trigonal Cs3ScV2O8 (space group P-3m1, #164) | DFT (r2SCAN) | bulk modulus B: 58 GPa
tetragonal CsCl2 (space group I4/mmm, #139) | r2SCAN+D4 | static dielectric constant κ: 9.2
orthorhombic Fe2IrB (space group Cmcm, #63) | DFT (r2SCAN) | bandgap calculated with spin–orbit coupling (SOC): 0.00 eV
Ni2ZnSi2 (space group P-3m1) | DFT (r2SCAN) | ΔH_f: -0.38 eV atom⁻¹
trigonal InGeTe3 (0001) surface (space group P-31m, #162), terminated by 3 Te over Ge, from the bulk band edges | hybrid DFT (HSE06) | surface IP: 5.60 eV
triclinic C15H16O2S (space group P-1, #2) | r2SCAN+rVV10 | EFG V_zz (S): 16.3 ×10²¹ V/m² | η of the EFG at S: 0.46 | magnitude of the S quadrupole coupling constant: 27.4 MHz | maximum sulfur nuclear quadrupole resonance (NQR) frequency: 14.2 MHz
CaAg2Zn (space group Cmcm) | DFT (r2SCAN) | Fermi-level density of states: 0.38 per eV per atom
monoclinic Fe3Ir2 (space group C2/m, #12) | DFT (r2SCAN) (remark: metallic, and in good metals electrons carry most of the heat) | K/G: 2.11 | longitudinal sound velocity: 5.08 km s⁻¹ | S-wave velocity V_S: 2.74 km s⁻¹ | mean sound velocity v_m: 3.06 km s⁻¹ | Debye temperature: 387 K | κ_ph,min: 1.1 W m⁻¹ K⁻¹